Simulation summary

TlAgS in Pnma by DFT-r2SCAN => rigidity modulus 10.7 GPa, Young's modulus 29.1 GPa, Poisson ratio 0.36, volumetric mass density 7.84 g/cm^3, B 29.4 GPa, elastic anisotropy index Aᵁ 1.6
Ag3Au2 in Immm, no. 71 by DFT-r2SCAN => rigidity modulus 29.6 GPa, Young's modulus 82.1 GPa, Poisson ratio 0.39, volumetric mass density 13.7 g/cm^3, B 123 GPa, elastic anisotropy index Aᵁ 1.1
V3Zn3N in Fd-3m by DFT-r2SCAN => rigidity modulus 104 GPa, Young's modulus 263 GPa
YSc7O7 in F-43m, no. 216 by DFT-r2SCAN => rigidity modulus 86 GPa, Young's modulus 220 GPa
TeSe2 in P2, no. 3 by r²SCAN+rVV10 => rigidity modulus 11.5 GPa, Young's modulus 29.3 GPa, Poisson ratio 0.27, volumetric mass density 5.41 g/cm^3, B 16.4 GPa, elastic anisotropy index Aᵁ 5.8
NdDyC4 in C2/m, no. 12 by DFT-r2SCAN => rigidity modulus 43 GPa, Young's modulus 115 GPa
InGaVF6 in P312 by r²SCAN+U => rigidity modulus 12.8 GPa, Young's modulus 34.7 GPa, Poisson ratio 0.36, volumetric mass density 3.95 g/cm^3, B 36.6 GPa, elastic anisotropy index Aᵁ 0.94
Sc2CoIr in Fm-3m, no. 225 by DFT-r2SCAN => rigidity modulus 71.5 GPa, Young's modulus 183 GPa, Poisson ratio 0.28, volumetric mass density 8.77 g/cm^3, B 139 GPa, elastic anisotropy index Aᵁ 0.00
ScTaCoRu in P4mm, no. 99 by DFT-r2SCAN => rigidity modulus 88.9 GPa, Young's modulus 226 GPa, Poisson ratio 0.27, volumetric mass density 10.3 g/cm^3, B 164 GPa, elastic anisotropy index Aᵁ 0.08
Pr3Pd7As4 in C2/m, no. 12 by DFT-r2SCAN => rigidity modulus 42 GPa, Young's modulus 114 GPa
Ag2CrO5 in C2/c, no. 15 by DFT-r2SCAN => rigidity modulus 18.6 GPa, Young's modulus 50.8 GPa, Poisson ratio 0.36, volumetric mass density 5.14 g/cm^3, B 54.6 GPa, elastic anisotropy index Aᵁ 3.1
ZrIr4Zn2Ga in P4/mmm by DFT-r2SCAN => rigidity modulus 95.7 GPa, Young's modulus 252 GPa, Poisson ratio 0.32, volumetric mass density 15.1 g/cm^3, B 231 GPa, elastic anisotropy index Aᵁ 0.40
Cu2ZnSnTeSe3 in P1, no. 1 by DFT-r2SCAN => rigidity modulus 26 GPa, Young's modulus 69 GPa
TiVMoZn in P4mm by DFT-r2SCAN => rigidity modulus 49.1 GPa, Young's modulus 133 GPa, Poisson ratio 0.35, volumetric mass density 7.28 g/cm^3, B 151 GPa, elastic anisotropy index Aᵁ 0.20
Rb2Te2 in P-62m by r²SCAN+rVV10 => rigidity modulus 7 GPa, Young's modulus 17 GPa
Sr4SeS3 in C2/m by r²SCAN+rVV10 => rigidity modulus 34.6 GPa, Young's modulus 85.0 GPa, Poisson ratio 0.23, volumetric mass density 3.90 g/cm^3, B 52.2 GPa, elastic anisotropy index Aᵁ 0.58